DFT results

crystal  space group  method  density of states at the Fermi energy [per eV per atom]
monoclinic SrAg₃Al₃  P2₁/m  r2SCAN meta-GGA  0.27